First-principles data

Q: What does r²SCAN give for CaPtH₃ (Pm3̄m)?
A: The cell volume V is 51.30 Å³ and the number of formula units Z is 1.

Q: What does PBEsol give for BaSrZr₂S₆ (P6̄m2)?
A: The unit cell volume is 238.9 Å³ and the number of formula units Z is 1.

Task: estimate the r²SCAN result for CuAsSe (Pbcn).
Answer: volume of the unit cell 1540 Å³ and number of atoms in the cell 72

Q: What does r²SCAN give for PbTiN₂ (P6̄m2)?
A: The cell volume (Z = 1) is 60.58 Å³.

Q: What does PBEsol give for Cr4AgZnS8 (F-43m)?
A: The volume of the unit cell is 978.4 Å³ and the number of atoms in the cell is 56.

Task: estimate the r²SCAN result for Li₂BeO₂ (I4̄2d).
Answer: volume of the unit cell (20 atoms) 154.6 Å³

Task: estimate the PBE result for Co₃Cu (Pm3̄m).
Answer: conventional cell volume (Z = 1) 45.05 Å³ and volume per atom 11.26 Å³

Task: estimate the r²SCAN result for LiFe₆Ge₄ (R3̄m).
Answer: cell volume V (hexagonal axes, 33 atoms) 433.6 Å³

Q: What does PBEsol give for Pb₃SeTe₂ (P3m1)?
A: The cell volume V (Z = 1) is 244.4 Å³.

Task: estimate the LDA result for cubic inverse perovskite Ca₃GeO.
Answer: volume of the unit cell (5 atoms) 98.29 Å³

Task: estimate the r2SCAN+rVV10 result for CsRb₂KS₄ (C2).
Answer: unit cell volume 570.1 Å³, number of formula units Z 2 and volume per atom 35.63 Å³

Q: What does r2SCAN+D4 give for platinum dibromide (PtBr₂) (C2/m)?
A: The unit-cell volume (6 atoms) is 165.3 Å³ and the volume per atom is 27.55 Å³.